Formula & Symmetry & Theory & Remark & Result \\
\hline
MgCNi3 & Pm-3m & DFT-LDA & - & conventional cell volume 52.25 Å³; number of formula units Z 1 \\
In₃AlAs₂Sb₂ & #156 & DFT (PBEsol) & - & volume of the unit cell 239.3 Å³; number of formula units Z 1; volume per atom 29.92 Å³ \\
TaV₂N₃ & #157 & hybrid DFT (HSE06) & - & cell volume V 133.7 Å³; number of formula units Z 2 \\
AuAlS₂ & #15 & hybrid DFT (HSE06) & - & conventional cell volume 303.8 Å³; number of atoms in the cell 16; volume per atom 18.98 Å³ \\
MoCrCN & R3m & DFT (r2SCAN) & - & volume of the unit cell (hexagonal axes, 12 atoms) 114.8 Å³ \\
LiCo₂CrO₄ & #2 & r2SCAN+U & - & volume of the unit cell (16 atoms) 147.0 Å³ \\
SrMgO2 & P4/mmm & PBE+D3(BJ) & - & volume of the unit cell (4 atoms) 55.85 Å³ \\
In₂AlO₄ & #2 & DFT (r2SCAN) & - & cell volume (Z = 2) 176.1 Å³; volume per atom 12.58 Å³ \\
Fe6Ga2C & P4/mmm & HSE12s & doubtful & cell volume (9 atoms) 117.6 Å³; volume per atom 13.06 Å³ \\
SnSe & F-43m & DFT (PBEsol) & - & unit-cell volume 295.3 Å³; number of formula units Z 4; volume per atom 36.92 Å³ \\
BaPdO₃ & #194 & LAK & - & volume of the conventional unit cell (10 atoms) 153.2 Å³ \\
LaZn₄In & #65 & DFT (PBEsol) & - & unit-cell volume (Z = 2) 226.8 Å³ \\
LaFe₂Si & #166 & rVV10 & - & conventional cell volume (hexagonal axes) 224.9 Å³; number of atoms in the cell 12 \\
Cd₃Se₂Te & #9 & PET-OMat-S (machine-learned potential) & - & unit-cell volume (24 atoms) 766.4 Å³ \\
ZnPtAs₂ & #160 & DFT (PBE) & - & unit-cell volume (hexagonal axes, 12 atoms) 271.6 Å³ \\
Li₂MgH₄ & #139 & DFT (PBEsol) & - & volume of the conventional unit cell (14 atoms) 143.5 Å³ \\
corundum-type Mg4Ta2O9 & P-3c1 & MACE-MPA-0 (machine-learned potential) & - & unit cell volume 335.5 Å³; number of atoms in the cell 30 \\
ZrAgAu & #107 & BEEF-vdW & - & volume of the conventional unit cell 117.0 Å³; number of formula units Z 2; volume per atom 19.50 Å³ \\
Rb₃SmY₂Se₆ & #12 & r2SCAN+rVV10 & - & cell volume V (24 atoms) 733.0 Å³; volume per atom 30.54 Å³ \\
Ir₂Si₃ & #194 & DFT (r2SCAN) & - & volume of the unit cell 152.0 Å³; number of formula units Z 2 \\
SrPdGe₃ & #107 & DFT (r2SCAN) & - & cell volume V (Z = 2) 206.6 Å³; volume per atom 20.66 Å³ \\
Ca2CuAu3 & Fmmm & DFT (r2SCAN) & - & unit cell volume 1046 Å³; number of formula units Z 8; volume per atom 21.79 Å³ \\
LiAgSe & F-43m & hybrid DFT (HSE06) & - & volume of the unit cell 241.9 Å³; number of formula units Z 4; volume per atom 20.16 Å³ \\
K₂Ca₂SbBi & #99 & hybrid DFT (HSE06) & - & cell volume (6 atoms) 241.2 Å³ \\